DFT results

Crystal & Space group & System & Functional & Remark & Result \\
\hline
ErSmNCl$_3$ & C2/m & - & r2SCAN+rVV10 & - & formation energy from the elements -2.53 eV atom⁻¹ \\
CdCu$_2$Cs$_3$Cl$_9$ & P$\bar{3}$m1 & - & r2SCAN+rVV10 & - & nearest-neighbour Cu–Cl distance 2.45 angstrom; nearest-neighbour Cd–Cl distance 2.61 angstrom; nearest-neighbour Cs–Cl distance 3.51 angstrom \\
Ti$_6$C$_3$ON$_2$ & C2/m & - & DFT-r2SCAN & - & nearest-neighbour Ti–C distance 2.08 angstrom; nearest-neighbour Ti–N distance 2.14 angstrom; nearest-neighbour Ti–O distance 2.21 angstrom \\
RuGdSr$_2$O$_6$ & P2$_1$/c & neutral O interstitial ($\mathrm{O_{i}}$), supercell of 40 atoms & DFT-PBEsol & not the ground state & maximum site-projected spin moment 6.838 μB \\
InSb-IV & Cmcm & Mn substituting for In (site 2 of 2), 1 in 12 & DFT-r2SCAN & - & spin polarization P close to the Fermi level 1.04 %; net magnetic moment of the simulation cell (spin only) 4.705 μB; maximum site-projected spin moment 4.549 μB \\
CaRhIn5 & P4/mmm & - & DFT-r2SCAN & - & spectral width of the indefinite-permittivity range 0.00 eV; absorptive part ε$_2$ of the interband dielectric function averaged from 800 to 2500 nm 39 \\
Sn$_{12}$InMg$_6$ & R$\bar{3}$ & - & DFT-r2SCAN & - & Fermi-level density of states 0.46 per eV per atom \\
PdPt & P$\bar{6}$m2 & (11$\bar{2}$0) face, 6.8 Å thin film & DFT-PBEsol & doubtful & near-Fermi-level density of states (DOS, window half-width ≈ 0.2 eV) 1.923 states/eV per atom \\